[r2SCAN+rVV10] ZnCuAgGeTe4 (I-4): unit-cell volume (16 atoms) = 453.6 Å³, volume per atom = 28.35 Å³
[AM05] Mo3W3Si2 (R32): unit-cell volume (hexagonal axes) = 347.5 Å³, number of atoms in the cell = 24
[SCAN] Sn2Rb2O3 (R-3m): unit-cell volume (hexagonal axes, Z = 3) = 484.3 Å³
[r2SCAN+rVV10] TlBiP2O8 (Pm): unit-cell volume (12 atoms) = 150.1 Å³, volume per atom = 12.51 Å³
[DFT-PBEsol] Pt2CaBP (I4mm): unit-cell volume (Z = 2) = 145.3 Å³
[DFT-r2SCAN] Al2PAs (R3m): unit-cell volume (hexagonal axes) = 260.2 Å³, number of formula units Z = 3
[vdW-DF-cx] Ga2Mg3Sr (C2/m): unit-cell volume (Z = 4) = 574.1 Å³, volume per atom = 23.92 Å³
[SevenNet-0 (machine-learned potential)] AlScO3 (R32): unit-cell volume (hexagonal axes) = 309.1 Å³, number of atoms in the cell = 30, volume per atom = 10.30 Å³
[DFT-PBEsol] cubic SnCsCl3 (Pm-3m): unit-cell volume (5 atoms) = 166.8 Å³, volume per atom = 33.35 Å³
[DFT-PBE] Al2Ta (P6/mmm): unit-cell volume = 48.98 Å³, number of atoms in the cell = 3
[DFT-HSE06] InRhO4 (P2_1/c): unit-cell volume (Z = 2) = 137.8 Å³
[DFT-PBE] Be2Pt3Y (P6/mmm): unit-cell volume = 90.78 Å³, number of atoms in the cell = 6, volume per atom = 15.13 Å³